Simulation summary

Formula & Space group & Case & Method & Remark & Result & expt. \\
\hline
CuLuPbS3 & Cmcm & - & r²SCAN & - & volume 21.0 Å³/atom & - \\
C20H22N2O & P1 & - & r²SCAN+rVV10 shifted to the HSE06 gap & - & onset of direct absorption at 1 per μm 4.32 eV; calculated onset above band gap 0.01 eV; onset of direct absorption at 10 per μm 4.51 eV; direct absorption at 589 nm 0.00 per μm; efficiency of an ideal solar cell 0.5 μm thick by direct absorption 0.0 % & - \\
HfSiO4 & I4_1/amd & silicon-aluminum pair (Si_{Hf}–Al_{Si}) & r²SCAN & Al_Si–Si_Hf(+1) can rearrange into a lower defect; Al_Si–Si_Hf can rearrange into a lower defect; the host may rearrange around Al_Si–Si_Hf(+1) & transition level above valence band (+1/0) 0.22 eV & - \\
MoS2 monolayer/Au(111) & - & - & r²SCAN+rVV10 with HSE06 band edges & this method failed a lab check: a barrier's change between two contacts, against spectra & electron barrier 0.565 eV; hole barrier 1.513 eV & - \\
SnHgCu2TeS3 & Cm & interstitial iron (Fe_{i}) & r²SCAN, against HSE06's band edges & - & defect's deepest level, from the nearer band edge 0.25 eV & - \\
hureaulite (Mn5(HPO4)2(PO4)2·4H2O) & - & - & r²SCAN+U & - & shear modulus 37.9 GPa; Young's modulus 98.5 GPa; Poisson ratio 0.30; density 3.19 g/cm³; hydrostatic bulk modulus 81.5 GPa; universal anisotropy index 0.33 & density 3.23 g/cm³ (hureaulite, single crystal, calculated from measured cell, X-ray cell) \\
WOF3 & P212121 & at 300 K & r²SCAN+U & - & lattice thermal conductivity within one 100 nm grain (a) 1.5 W/(m K); lattice thermal conductivity within one 100 nm grain (b) 2.4 W/(m K); lattice thermal conductivity within one 100 nm grain (c) 1.8 W/(m K) & - \\
Sr5Sb3F & I4/mcm & n-type carriers & r²SCAN + SOC & The undoped crystal's own electrons and holes change the coefficient by 10 μV/K or more up to 10¹⁸ per cm³ at 900 K, and the second set's often at heavier doping and lower temperature too. Those values hang on the gap, and on giving electrons and holes the same relaxation time. r2SCAN usually makes a gap too narrow. HSE06 gives these bands a gap of 0.99 eV & Seebeck coefficient at 600 K (doping 1e+18 per cm³) -598 μV/K; Seebeck coefficient at 600 K (doping 1e+19 per cm³) -401 μV/K; Seebeck coefficient at 600 K (doping 1e+20 per cm³) -214 μV/K; Seebeck coefficient at 600 K (doping 1e+21 per cm³) -70 μV/K & - \\
IrLa2Si & Amm2 & - & r²SCAN & - & interband ε2 (0.5 eV) 54; interband ε2 (0.75 eV) 44; interband ε2 (1 eV) 37; interband ε2 (1.25 eV) 31; interband ε2 (1.5 eV) 21; interband ε2 (2 eV) 17 & - \\
In2ZnTe2S2 & P1 & - & r²SCAN+rVV10 shifted to the HSE06 gap & - & refractive index at 589 nm (at 32° from a) 2.99; refractive index at 589 nm (at 55° from b) 3.00; refractive index at 589 nm (at 32° from c) 3.20 & - \\
MnK2Cl2F2 & I4/mmm & - & r²SCAN+U & - & field gradient Vzz (F) 6.63 ×10²¹ V/m²; field gradient's asymmetry (F) 0.19 & - \\
Sc6FeBi2 & P-62m & - & r²SCAN & - & log moment slope with log volume 1.59; hydrostatic bulk modulus 68.6 GPa & - \\